zinc-blende AlAs [F-43m], O on As's site next to Te on As's site by DFT (r2SCAN) (remark: the host may rearrange around O_As–Te_As(0)) → metastable transition level ε(+1/0) measured from the VBM 0.53 eV